DFT results

Calculations on monoclinic In<sub>3</sub>GaP<sub>4</sub> (space group Pm, #6) with SCAN yield a unit-cell volume of 192.8 Å³ and a number of formula units Z of 1.
With GGA-PBEsol, we obtain for orthorhombic GeSn (space group Pmna, #53) a unit-cell volume of 227.8 Å³ and a number of formula units Z of 4.
With WC, we obtain for ZnSe a unit-cell volume (8 atoms) of 178.2 Å³.
Calculations on Rb4YNp3O12 (space group I4/mmm) with r²SCAN+U yield a unit-cell volume of 638.8 Å³ and a number of formula units Z of 2.
With OFR2, we obtain for tetragonal Ir<sub>2</sub>Pt (space group I4/mmm, #139) a unit-cell volume (Z = 2) of 86.94 Å³.
With r²SCAN, we obtain for Zn3CrN4 (space group Pmn21) a unit-cell volume of 180.5 Å³, a number of atoms in the cell of 16 and a volume per atom of 11.28 Å³.
Calculations on monoclinic NaLaTiReO<sub>6</sub> (space group P2<sub>1</sub>, #4) with HSE yield a unit-cell volume of 237.2 Å³ and a number of formula units Z of 2.
With PET-OMat-S (machine-learned potential), we obtain for rhombohedral SnHfGe<sub>2</sub> (space group R3m, #160) a unit-cell volume (hexagonal axes, 12 atoms) of 354.8 Å³.
With GGA-PBEsol, we obtain for Li (space group Im-3m) a unit-cell volume of 40.66 Å³ and a number of atoms in the cell of 2.
With PET-OMat-S (machine-learned potential), we obtain for trigonal IrPt<sub>4</sub>Ag<sub>3</sub> (space group P3m1, #156) a unit-cell volume (8 atoms) of 129.0 Å³.
With r²SCAN, we obtain for monoclinic Sr<sub>3</sub>Mg<sub>2</sub>Ga<sub>4</sub> (space group C2/m, #12) a unit-cell volume of 487.1 Å³ and a number of atoms in the cell of 18.
With r²SCAN, we obtain for Li2BaCaN2 (space group P-4m2) a unit-cell volume of 106.4 Å³ and a number of atoms in the cell of 6.
Calculations on monoclinic PoTeSe<sub>4</sub> (space group C2, #5) with PET-MAD-S 1.6+D3(BJ) (machine-learned potential) yield a unit-cell volume of 700.5 Å³, a number of atoms in the cell of 24 and a volume per atom of 29.19 Å³.
Calculations on hexagonal MgTa<sub>2</sub>N<sub>3</sub> (space group P6<sub>3</sub>/mcm, #193) with r²SCAN yield a unit-cell volume of 245.3 Å³ and a number of formula units Z of 4.
With r²SCAN, we obtain for triclinic BeCrMoO<sub>7</sub> (space group P1, #1) a unit-cell volume of 162.2 Å³ and a number of atoms in the cell of 10.
Calculations on orthorhombic Pb<sub>2</sub>Zn<sub>2</sub>SeTe<sub>3</sub> (space group Pmmm, #47) with r²SCAN yield a unit-cell volume of 226.3 Å³ and a number of formula units Z of 1.
With r²SCAN+U, we obtain for Li2MnSiO4 (space group Pm) a unit-cell volume of 170.9 Å³ and a number of formula units Z of 2.
With PET-OMAD-S (machine-learned potential), we obtain for tetragonal MgBeGe<sub>2</sub>P<sub>4</sub> (space group I-4, #82) a unit-cell volume of 312.5 Å³, a number of formula units Z of 2 and a volume per atom of 19.53 Å³.
With r²SCAN, we obtain for orthorhombic GdCuAu (space group Pnma, #62) a unit-cell volume of 238.6 Å³ and a number of formula units Z of 4.
Calculations on monoclinic Mo<sub>2</sub>WMn<sub>6</sub>Si<sub>3</sub> (space group C2/m, #12) with HISS yield a unit-cell volume (Z = 2) of 279.4 Å³.
Calculations on tetragonal CsV<sub>7</sub>O<sub>16</sub> (space group P-4, #81) with r²SCAN yield a unit-cell volume (24 atoms) of 337.2 Å³.
With r²SCAN+U+rVV10, we obtain for Cu2O(SeO3) (space group Cc) a unit-cell volume of 340.2 Å³, a number of atoms in the cell of 28 and a volume per atom of 12.15 Å³.
With r²SCAN+rVV10, we obtain for triclinic C<sub>20</sub>H<sub>20</sub>N<sub>6</sub>O<sub>8</sub>Zn (space group P-1, #2) a unit-cell volume of 479.1 Å³, a number of atoms in the cell of 55 and a volume per atom of 8.710 Å³.
With rev-vdW-DF2, we obtain for hexagonal HfSeTe (space group P-6m2, #187) a unit-cell volume of 163.8 Å³ and a number of formula units Z of 2.
With LDA, we obtain for Nb3Au2 (space group I4/mmm) a unit-cell volume (10 atoms) of 170.8 Å³.
Calculations on rocksalt CaTe (space group Fm-3m, #225) with r²SCAN yield a unit-cell volume of 260.9 Å³ and a number of formula units Z of 4.
Calculations on Co5Ge2Sb (space group I4/mcm) with r²SCAN yield a unit-cell volume (Z = 4) of 415.4 Å³.
With PBEsol+D3(BJ), we obtain for cubic CuGa<sub>5</sub>O<sub>8</sub> (space group F-43m, #216) a unit-cell volume (56 atoms) of 572.9 Å³ and a volume per atom of 10.23 Å³.
With GGA-PBE, we obtain for tetragonal CuBiO<sub>2</sub> (space group P4mm, #99) a unit-cell volume of 60.55 Å³ and a number of atoms in the cell of 4.
Calculations on rhombohedral CsYSc<sub>2</sub>Te<sub>4</sub> (space group R3m, #160) with r²SCAN yield a unit-cell volume (hexagonal axes, Z = 3) of 775.4 Å³ and a volume per atom of 32.31 Å³.
With r²SCAN, we obtain for hexagonal Sc<sub>4</sub>SnSiC<sub>2</sub> (space group P-6m2, #187) a unit-cell volume of 138.6 Å³ and a number of formula units Z of 1.
Calculations on Mg3CdCu4O8 (space group Amm2) with GGA-PBE yield a unit-cell volume of 380.2 Å³, a number of atoms in the cell of 32 and a volume per atom of 11.88 Å³.